Crystal  Symmetry  Theory  Longitudinal speed of sound in a polycrystal [km/s]  Transverse speed of sound in a polycrystal [km/s]  Elastic Debye temperature [K]
C3MoNbW  Cm  PBEsol  7.660  4.412  664.5